DFT results

Rb4Au6Se3S2 (P31m); r2SCAN+rVV10; volume of the unit cell (15 atoms): 445.8 Å³
Mg5Cu3Al (C222, No. 21); r2SCAN meta-GGA; volume of the unit cell: 613.4 Å³; number of atoms in the cell: 36
K3Ta2NbO9 (Cmmm); DFT (PBEsol); volume of the unit cell: 379.9 Å³; number of atoms in the cell: 30; volume per atom: 12.66 Å³
PtZnGe2 (Pnnm, No. 58); DFT (PBEsol); volume of the unit cell: 135.9 Å³; number of atoms in the cell: 8; volume per atom: 16.98 Å³
RuPt2AgAu4 (R-3m); MACE-MPA-0 (machine-learned potential); volume of the unit cell (hexagonal axes): 407.3 Å³; number of atoms in the cell: 24; volume per atom: 16.97 Å³
Y3Mn3Ga2Ge (P-62m, No. 189); r2SCAN meta-GGA; volume of the unit cell (Z = 1): 184.1 Å³; volume per atom: 20.46 Å³
Y4Ru4O13F (Imm2, No. 44); r2SCAN meta-GGA; volume of the unit cell: 526.7 Å³; number of formula units Z: 2
Ge4SSeTe2 (Pm, No. 6); rev-vdW-DF2; volume of the unit cell: 203.2 Å³; number of formula units Z: 1
BiInSe2Te (R3m, No. 160); PET-OMAD-S+D3(BJ) (machine-learned potential); volume of the unit cell (hexagonal axes, Z = 3): 396.7 Å³; volume per atom: 26.45 Å³
HfTi3Sn2 (P-6m2, No. 187); r2SCAN meta-GGA; volume of the unit cell (12 atoms): 228.0 Å³
K2PdSe2 (Immm, No. 71); PET-OMAD-S (machine-learned potential); volume of the unit cell: 263.5 Å³; number of atoms in the cell: 10
GeAs4STe6 (P-3m1, No. 164); r2SCAN+rVV10; volume of the unit cell: 321.2 Å³; number of atoms in the cell: 12
InAl2N3 (Immm); DFT (PBEsol); volume of the unit cell: 118.0 Å³; number of formula units Z: 2
Mn3Co8Si5 (Pm-3m); r2SCAN meta-GGA; volume of the unit cell: 173.0 Å³; number of formula units Z: 1; volume per atom: 10.81 Å³
CaCuGa2Ge (I4mm, No. 107); DFT (PBEsol); volume of the unit cell (Z = 2): 180.2 Å³
AlBN2 (P-4m2, No. 115); DFT-LDA; volume of the unit cell: 31.60 Å³; number of formula units Z: 1